Sc8Sb3PTe4 (space group R-3m, rhombohedral)
functional: r2SCAN
hull distance: 50 meV/atom
cohesive energy Ec: 4.58 eV/atom
total density of states (TDOS) at EF: 0.58 per eV per atom
band value of the electronic specific heat coefficient: 21.8 mJ/(mol K²)
ρ: 5.32 g cm⁻³
formation energy with SOC: -1.302 eV/atom

Hf3Zn11 (space group Immm, orthorhombic)
functional: r2SCAN
hull distance: 14 meV/atom
cohesive energy Ec: 2.73 eV/atom
total density of states (TDOS) at EF: 0.41 per eV per atom
band value of the electronic specific heat coefficient: 13.4 mJ/(mol K²)
ρ: 9.61 g cm⁻³
formation energy with SOC: -0.207 eV/atom

TiFe6Al (space group P4/mmm, tetragonal)
functional: r2SCAN
hull distance: 69 meV/atom
cohesive energy Ec: 4.64 eV/atom
total density of states (TDOS) at EF: 0.43 per eV per atom
band value of the electronic specific heat coefficient: 8.08 mJ/(mol K²)
ρ: 6.88 g cm⁻³

V2Co9Zn (space group P4/mmm)
functional: r2SCAN
hull distance: 80 meV/atom
cohesive energy Ec: 4.44 eV/atom
total density of states (TDOS) at EF: 0.79 per eV per atom
band value of the electronic specific heat coefficient: 22.4 mJ/(mol K²)
ρ: 8.74 g cm⁻³